{"formula": "Na3VOS3", "sg": "R3m, no. 160", "xc": "r2SCAN+rVV10", "total magnetic moment [μB per formula unit]": 0.00}
{"formula": "Pd3Cu", "sg": "R-3m", "xc": "r2SCAN", "remark": "the magnetic order is undecided", "total magnetic moment [μB per formula unit]": 0.75}
{"formula": "ThPtHg2", "sg": "F-43m, no. 216", "xc": "r2SCAN", "total magnetic moment [μB per formula unit]": 0.00}
{"formula": "Ti2V2Mo", "sg": "C2/m, no. 12", "xc": "r2SCAN", "total magnetic moment [μB per formula unit]": 0.00}
{"formula": "BaIr2", "sg": "Fd-3m, no. 227", "xc": "r2SCAN", "total magnetic moment [μB per formula unit]": 0.53}
{"formula": "HfRhCoGa", "sg": "F-43m, no. 216", "xc": "r2SCAN", "remark": "other calculations of this phase find no net moment", "total magnetic moment [μB per formula unit]": 1.01}
{"formula": "NaBiFe2O5", "sg": "P4/mmm, no. 123", "xc": "r2SCAN+U", "total magnetic moment [μB per formula unit]": 0.00}
{"formula": "Cu4Au3Zn", "sg": "P4/mmm", "xc": "r2SCAN", "total magnetic moment [μB per formula unit]": 0.00}
{"formula": "Ti4WC5", "sg": "R-3m", "xc": "r2SCAN+rVV10", "total magnetic moment [μB per formula unit]": 0.00}
{"formula": "Fe3Si2O8", "sg": "C2/m, no. 12", "xc": "r2SCAN+U", "total magnetic moment [μB per formula unit]": 0.00}
{"formula": "TiCo3CuAl", "sg": "Amm2, no. 38", "xc": "PBEsol+SOC", "remark": "doubtful: the result may owe much to the strain of another method's geometry; another spin order may be lower", "total magnetic moment [μB per formula unit]": 2.92}
{"formula": "rubidium manganese bromide", "sg": "P6_3/mmc, no. 194", "xc": "r2SCAN+U+rVV10", "total magnetic moment [μB per formula unit]": 0.00}
{"formula": "Ir7Zn5B3", "sg": "Pmma, no. 51", "xc": "r2SCAN", "total magnetic moment [μB per formula unit]": 0.00}
{"formula": "HoSBr", "sg": "Pmmn", "xc": "r2SCAN+rVV10", "remark": "4f moments left out", "total magnetic moment [μB per formula unit]": 0.00}
{"formula": "CoIr2Al2", "sg": "I4/mmm, no. 139", "xc": "v2-sregTM", "remark": "another spin order may be lower", "total magnetic moment [μB per formula unit]": 2.59}
{"formula": "MoPN", "sg": "Pmn2_1, no. 31", "xc": "r2SCAN", "total magnetic moment [μB per formula unit]": 0.00}